DFT results

[r2SCAN+SOC] hexagonal ZrPo (space group P6_3/mmc, #194), uniaxial ε_[1-100] = +1.5%, ε⊥ = 0: electronic density of states near the Fermi level (within about 0.2 eV) = 0.344 states/eV per atom
[SG4] NbW4S8Se2 (space group Cm), sheet, 1 layer: electronic density of states near the Fermi level (within about 0.2 eV) = 0.259 states/eV per atom
[optB88-vdW] AgPd2Sc4, slab model of the (0001) surface, slab thickness of about 15 Å, surface indexed in the ordered cell: electronic density of states near the Fermi level (within about 0.2 eV) = 1.027 states/eV per atom
[DFT-PBEsol] trigonal SnCdPbTe3 (space group P3m1, #156), +3.6% equibiaxial strain in (0001): electronic density of states near the Fermi level (within about 0.2 eV) = 0.045 states/eV per atom, ΔE vs. the undeformed cell = 14.03 meV/atom, mean in-plane stress σ∥ (positive = tensile) = 2.005 GPa
[r2SCAN+SOC] trigonal V3Ta2TiC3 (space group P3m1, #156): electronic density of states near the Fermi level (within about 0.2 eV) = 0.538 states/eV per atom
[DFT-r2SCAN] rhombohedral Ni3PdSc4 (space group R-3m, #166), -3% equibiaxial strain in (0001): electronic density of states near the Fermi level (within about 0.2 eV) = 0.642 states/eV per atom, ΔE vs. the undeformed cell = 18.46 meV/atom, mean in-plane stress σ∥ (positive = tensile) = -5.974 GPa
[DFT-HSE06] hexagonal Al2Ag3Au3 (space group P-62m, #189): electronic density of states near the Fermi level (within about 0.2 eV) = 0.217 states/eV per atom
[AM05] monoclinic LiO8 (space group C2, #5), -0.8% equibiaxial strain in (001): electronic density of states near the Fermi level (within about 0.2 eV) = 0.281 states/eV per atom
[DFT-r2SCAN] tetragonal In4LiY5 (space group P4/mmm, #123), +0.8% uniaxial deformation along [100]: electronic density of states near the Fermi level (within about 0.2 eV) = 0.662 states/eV per atom, ΔE vs. the undeformed cell = 0.211 meV/atom, σ_uniaxial (tensile > 0) = 0.201 GPa
[DFT (LDA)] tetragonal YGeTe (space group P4/nmm, #129): electronic density of states near the Fermi level (within about 0.2 eV) = 0.513 states/eV per atom
[DFT-PBEsol] orthorhombic Sn3ScMg2 (space group Cmmm, #65), (100) surface plane, 9.0-Å-thick slab: electronic density of states near the Fermi level (within about 0.2 eV) = 0.552 states/eV per atom
[DFT-PBEsol] tetragonal Ga4V2Sc (space group I4/mmm, #139): electronic density of states near the Fermi level (within about 0.2 eV) = 0.505 states/eV per atom
[DFT-PBEsol] cubic Sn3Pu (space group Pm-3m, #221) (remark: not the ground state): electronic density of states near the Fermi level (within about 0.2 eV) = 1.856 states/eV per atom, mean Fermi velocity ⟨vF⟩ = 1.751 10⁵ m/s, spin polarization near the Fermi level = 73.24 %, Voigt–Reuss–Hill shear modulus = 38.69 GPa, Young's modulus (Voigt–Reuss–Hill average) = 98.10 GPa, C11 = 109.4 GPa
[DFT-PBEsol] Pd2AuAgSn (space group P3m1): electronic density of states near the Fermi level (within about 0.2 eV) = 0.449 states/eV per atom, Voigt–Reuss–Hill shear modulus = 24.67 GPa, Young's modulus (Voigt–Reuss–Hill average) = 69.52 GPa, C11 = 166.5 GPa, C12 = 121.3 GPa, C13 = 89.75 GPa
[AM05] tetragonal AgVZr (space group P4/nmm, #129): electronic density of states near the Fermi level (within about 0.2 eV) = 0.813 states/eV per atom
[DFT (LDA)] orthorhombic Zn3SiO (space group Imma, #74): electronic density of states near the Fermi level (within about 0.2 eV) = 0.176 states/eV per atom